First-principles data

With r2SCAN+rVV10, we obtain for I4/mmm In(110) on Fd-3m YIr2(100) a W_sep of 2.70 J/m2, a minimum interfacial distance of 2.68 Å and a Φ(In) − Φ(YIr2) of -0.705 eV.
Calculations on monoclinic HfTe3 (001) grown on orthorhombic PtSi (101) with r2SCAN+rVV10 yield a W_sep of 0.950 J/m2, a minimum interfacial distance of 2.66 Å and a Φ(HfTe3) − Φ(PtSi) of -0.130 eV.
With r2SCAN+rVV10, we obtain for P63/mmc Ti2InN(0001) on Fm-3m Cu(100), fit 3 a W_sep of 4.47 J/m2, a minimum interfacial distance of 2.51 Å and a Φ(Ti2InN) − Φ(Cu) of 0.220 eV.
With r2SCAN+rVV10, we obtain for tetragonal AgTcO4 (001) grown on 4H SiC (11-20) a W_sep of 2.41 J/m2, a minimum interfacial distance of 1.64 Å and an interface dipole of -0.21 eV.
With r2SCAN+rVV10, we obtain for cubic PbS (100) grown on cubic GaAs (100), coincidence cell 2 a W_sep of 0.777 J/m2, a minimum interfacial distance of 2.36 Å and an interface dipole of -0.930 eV.
Calculations on tetragonal CaHBr (001) grown on tetragonal CuInS2 (110) with r2SCAN+rVV10 yield a W_sep of 0.254 J/m2, a minimum interfacial distance of 3.17 Å and an interface dipole of -0.412 eV.
With r2SCAN+rVV10, we obtain for cubic GaP (110) grown on rhombohedral CuRhO2 (10-14) a W_sep of 1.31 J/m2, a minimum interfacial distance of 1.61 Å and an interface dipole of -0.640 eV.
Calculations on rhombohedral BaNiF6 (10-10) grown on orthorhombic GeAsSe (001) with r2SCAN+rVV10 yield a W_sep of 0.231 J/m2, a minimum interfacial distance of 2.84 Å and an interface dipole of 1.36 eV.
Calculations on orthorhombic ZrGe (110) grown on cubic SiGe (110) with r2SCAN+rVV10 (remark: this method failed a lab check: work of separation) yield a W_sep of 2.08 J/m2.
Calculations on cubic CaF2 (110) grown on cubic KI (100) with r2SCAN+rVV10 yield a W_sep of 0.268 J/m2, a minimum interfacial distance of 2.67 Å and an interface dipole of -0.476 eV.
Calculations on I-42d ZnSiAs2(101) on C2/m Ga2O3(100) with r2SCAN+rVV10 yield a W_sep of 0.387 J/m2, a minimum interfacial distance of 1.98 Å and an interface dipole of -0.150 eV.
With r2SCAN+rVV10, we obtain for cubic BeSe (110) grown on tetragonal PbTiO3 (100) a W_sep of 0.690 J/m2, a minimum interfacial distance of 1.52 Å and an interface dipole of 1.43 eV.
Calculations on Fm-3m NaCl(110) on Immm Na2PtO2(001) with r2SCAN+rVV10 yield a W_sep of 0.621 J/m2, a minimum interfacial distance of 2.34 Å and an interface dipole of 0.625 eV.
With r2SCAN+rVV10, we obtain for hexagonal MnAs (10-10) grown on tetragonal Co2B (211) a W_sep of 2.60 J/m2, a minimum interfacial distance of 2.20 Å and a Φ(MnAs) − Φ(Co2B) of -0.02 eV.
Calculations on cubic Na (100) grown on cubic Ir (100), coincidence cell 2 with r2SCAN+rVV10 yield a W_sep of 2.38 J/m2, a minimum interfacial distance of 2.87 Å and a Φ(Na) − Φ(Ir) of -3.01 eV.
Calculations on cubic Ag (111) grown on cubic LaAlO3 (110) with r2SCAN+rVV10 (remark: this method failed a lab check: work of separation) yield a W_sep of 0.83 J/m2.